DFT results

NiPt (P2/m) / r2SCAN + spin-orbit coupling / spin magnetisation 0.53 T; vs observed: NiPt (disordered, Fm-3m): saturation moment per atom 0.25 μB (disordered, vibrating sample magnetometer)
MnFe₂CoP₂ (Pmc2₁) / r2SCAN + spin-orbit coupling / spin magnetisation 1.07 T